Simulation summary

r2SCAN+U+rVV10 gives Mo₂NCl₇ (space group P1̄) a ⟨q_Bader⟩(Mo) of 2.12 e, a ⟨q_Bader⟩(N) of -0.88 e and a ⟨q_Bader⟩(Cl) of -0.48 e.